Simulation summary

AuAg4In3 (P-6m2, No. 187)
functional: HSE06
volume: 20.8 Å³ per atom

orthorhombic NdBO3 (011) covered by orthorhombic BiNbO4 (010)
functional: r2SCAN+rVV10
work of separation: 1.72 J/m²
shortest distance across: 2.39 Å
interface dipole: 0.62 eV

In3Ga2N5 (R3m, No. 160), S atom occupying a N lattice site (site 3 of 5), with 20% sulfur
functional: PBEsol
remark: doubtful
net spin moment of the cell: 0.281 μB
largest spin moment on one atom: 0.064 μB

Fe2P-type Pt2Ge (P-62m)
functional: r2SCAN
mean Bader charge (Pt): -0.38 e
mean Bader charge (Ge): 0.76 e